[r²SCAN+rVV10] Y3Sb2As (I4/mmm): colour CIELAB (L*) = 68, colour CIELAB (a*) = 0.00, colour CIELAB (b*) = 1, colour CIELAB (C*) = 1
[DFT-r2SCAN] Y₈P₃NTe₄ (No. 166): colour CIELAB (L*) = 61, colour CIELAB (a*) = 0.00, colour CIELAB (b*) = 1, colour CIELAB (C*) = 1
[r²SCAN+rVV10] Ac₄SiS₃ (No. 139): colour CIELAB (L*) = 57, colour CIELAB (a*) = 4, colour CIELAB (b*) = 9, colour CIELAB (C*) = 10
[DFT-r2SCAN] lanthanum copper zinc oxide La₂CuZnO₆ (No. 148): colour CIELAB (L*) = 65, colour CIELAB (a*) = -2, colour CIELAB (b*) = 21, colour CIELAB (C*) = 21